Simulation summary

DFT-r2SCAN run on Co6NiRh [P-6m2] finished: elastic constant (C11) = 343 GPa, elastic constant (C12) = 204 GPa, elastic constant (C13) = 134 GPa, elastic constant (C33) = 423 GPa, elastic constant (C44) = 88.6 GPa
r2SCAN+rVV10 run on CaInBi2 [P4/mmm] finished: elastic constant (C11) = 60.8 GPa, elastic constant (C12) = 43.7 GPa, elastic constant (C13) = 37.9 GPa, elastic constant (C33) = 55.2 GPa, elastic constant (C44) = 16.4 GPa, elastic constant (C66) = 18.1 GPa
DFT-r2SCAN run on La2Ru2Zn3 [C2/m] finished: elastic constant (C46) = -6.5 GPa
r2SCAN+U run on CaGeVO5 [C2/c] (remark: elastically unstable) finished: elastic constant (C11) = 191 GPa, elastic constant (C12) = 74.8 GPa, elastic constant (C13) = 62.8 GPa, elastic constant (C22) = 281 GPa, elastic constant (C23) = 83.3 GPa, elastic constant (C33) = 260 GPa
DFT-r2SCAN run on gamma-Ba4Ta2O9 [P6_3/m] finished: elastic constant (C11) = 142 GPa, elastic constant (C12) = 69.6 GPa, elastic constant (C13) = 57.5 GPa, elastic constant (C33) = 104 GPa, elastic constant (C44) = 35.5 GPa
DFT-r2SCAN run on Sr2Zr3O8 [C2/m] finished: elastic constant (C44) = 59.5 GPa, elastic constant (C55) = 55.4 GPa, elastic constant (C66) = 28.4 GPa, elastic constant (C15) = -6.0 GPa, elastic constant (C25) = -4.7 GPa, elastic constant (C35) = -25.1 GPa
DFT-r2SCAN run on ZrCuIn [Cmcm] finished: elastic constant (C11) = 184 GPa, elastic constant (C12) = 96.1 GPa, elastic constant (C13) = 69.3 GPa, elastic constant (C22) = 151 GPa, elastic constant (C23) = 98.2 GPa, elastic constant (C33) = 183 GPa
DFT-r2SCAN run on Na2ZnGeO4 [Pc] finished: elastic constant (C46) = -0.9 GPa